At the r2SCAN level, rhombohedral BaIrMgSr (space group R3m) ((0001) in-plane biaxial strain of +2.4%, no out-of-plane cell relaxation) shows an average distance from each atom to its closest neighbor of 3.022 Å, a shortest bond length from Ba to its first coordination sphere of 3.406 Å and a largest Ba–ligand distance in the first coordination shell of 3.427 Å.